monoclinic hafnium zirconium chloride (HfZrCl$_8$) in P2, No. 3 was studied in r2SCAN+rVV10, where its total magnetic moment equals 0.00 μB/formula unit. tetragonal Y$_2$MnCoPb$_2$ intermetallic in P-4m2, No. 115 was studied in RPBE (remark: another spin order may be lower), where its net moment per formula unit equals 4.71 μB. monoclinic MgZrSb$_2$O$_8$ in P2, No. 3 was studied in DFT-r2SCAN, where its magnetic moment equals 0.00 μB per formula unit. Within DFT-r2SCAN, GeMoN2S in P3m1 is found to have a magnetic moment of 0.00 μB per formula unit. tetragonal IrAsO$_4$ in I4$_1$md, No. 109 was studied in DFT-HSE06, where its magnetic moment per formula unit equals 0.00 μB. Within DFT-r2SCAN, trigonal InGeSbO$_6$ in P312, No. 149 is found to have a total magnetic moment of 0.00 μB per formula unit. orthorhombic La$_4$Ce$_2$CoSn$_2$ intermetallic in Amm2, No. 38 was studied in mBEEF (remark: another spin order may be lower), where its total magnetization per formula unit equals 4.57 μ_B. CsKSnI6 in P3 was studied in r2SCAN+rVV10, where its total magnetic moment per formula unit equals 0.00 μB. orthorhombic Ba$_8$Hg$_2$O$_7$I$_2$ in C222, No. 21 was studied in DFT-r2SCAN, where its net moment equals 0.00 μB/formula unit. Within DFT-r2SCAN, hexagonal lithium thorium silicide (LiThSi) in P-62m, No. 189 (remark: the magnetic order is undecided) is found to have a net moment of 0.27 μB/formula unit. rhombohedral InCr$_2$W$_2$O$_3$F$_9$ in R32, No. 155 was studied in r2SCANh, where its total spin moment equals 0.00 μB per formula unit. Within DFT-r2SCAN, Ti3Nb2Ga in P-3m1 is found to have a magnetic moment of 0.00 μB per formula unit. Within DFT-PBEsol, tetragonal Co$_2$Sn$_3$ intermetallic in P-4c2, No. 116 (remark: doubtful; another spin order may be lower) is found to have a magnetic moment of 1.00 μB/formula unit. Within r2SCAN+U, monoclinic vanadium trioxide (V$_2$O$_3$) in P2$_1$/c, No. 14 is found to have a total magnetization per formula unit of 0.00 μ_B. Within DFT-PBEsol, tetragonal vanadium dioxide (VO$_2$) in I4$_1$/amd, No. 141 (remark: another spin order may be lower) is found to have a net magnetic moment of 1.00 μB per formula unit. rhombohedral sodium manganese tin bromide (Na$_2$MnSnBr$_6$) in R3, No. 146 was studied in DFT-PBEsol (remark: another spin order may be lower), where its net moment per formula unit equals 5.0 μB. Within r2SCAN+U, CsTiF4 in Pmna is found to have a magnetic moment of 0.00 μB per formula unit. Within DFT-HSE06, NaTiSe2 in C2/c (remark: another spin order may be lower) is found to have a net magnetic moment of 1.0 μB per formula unit. Within DFT-PBE, monoclinic cobalt bismuth antimonide (CoBiSb) in P2$_1$/c, No. 14 is found to have a magnetic moment of 0.00 μB per formula unit. Within r2SCAN+D3(BJ), monoclinic TiSn$_2$VSe$_3$S$_5$ in Pm, No. 6 (remark: another spin order may be lower) is found to have a total spin moment of 1.28 μB per formula unit. Within r2SCAN+rVV10, Sr2BN2Br in R-3m is found to have a total spin moment per formula unit of 0.00 μB. orthorhombic HfTiNb$_3$ intermetallic in Cmcm, No. 63 was studied in DFT-r2SCAN, where its net moment equals 0.00 μB/formula unit. Cu2CoSnSe4 in I-42m was studied in HSEsol (remark: other calculations of this phase find no net moment), where its total magnetization per formula unit equals 3.00 μ_B. Within DFT-r2SCAN, CsCl-type iron monosilicide is found to have a magnetic moment of 0.00 μB/formula unit.